Ca5Ag4Al [P4/mmm] by r2SCAN meta-GGA => unscreened plasma energy of free electrons 5.53 eV, least unscreened plasma energy over polarisations 4.79 eV, lowest plasmon 10.29 eV, plasmonic quality −ε1/ε2 at 633 nm 0.98, sunlight absorbed by an opaque piece 30 %, daylight through a 10 nm film 49 %
Nb6 Rh1 Ta5 [Cmmm] by r2SCAN meta-GGA => unscreened plasma energy of free electrons 5.62 eV, least unscreened plasma energy over polarisations 4.71 eV, lowest plasmon 13.90 eV, plasmonic quality −ε1/ε2 at 633 nm 0.36, sunlight absorbed by an opaque piece 31 %, daylight through a 10 nm film 19 %